{"compound": "GaGeTe", "space_group": "C2/m", "system": "uniaxially strained by +0.75% along [100]", "method": "r2SCAN+rVV10", "strain energy Es [meV/atom]": 0.433, "axial stress under uniaxial loading (tensile positive) [GPa]": 0.670}
{"compound": "NbRhGa", "space_group": "P63/mmc", "method": "r2SCAN", "energy width ΔE of the hyperbolic window [eV]": 0.00, "average interband contribution to Im(ε) in the 800–2500 nm range": 36}